Calculated properties

crystal; space group; functional; remark; birefringence (extraordinary less ordinary index)
CsTlTiF6; P312; DFT-r2SCAN; doubtful: two programs disagree under PBEsol; -0.103